Simulation summary

According to DFT (r2SCAN), NaAgSc2S4 (R-3m) has a total magnetic moment per formula unit of 0.00 μB.
According to DFT (PBEsol), V12Al3C8 (P63/mcm) has a total magnetic moment per formula unit of 0.00 μB.
According to HSE12, V2FePt9 (P4/mmm) (remark: doubtful: the cell isn't fully relaxed; other calculations of this phase find no net moment) has a total magnetic moment per formula unit of 10.26 μB.
According to r2SCAN+U, Li4Ni3Mn3W2O16 (Cm) has a total magnetic moment per formula unit of 1.00 μB.
According to SOGGA11, ScTiS (P4/nmm) has a total magnetic moment per formula unit of 0.00 μB.
According to r2SCAN+D4, BSCl (P-3m1) has a total magnetic moment per formula unit of 0.00 μB.
At the DFT (r2SCAN) level, La3Ni8P8 (P4/mmm) shows a total magnetic moment per formula unit of 0.00 μB.
According to DFT (r2SCAN), In16Sn15TeO56 (R-3m) has a total magnetic moment per formula unit of 0.00 μB.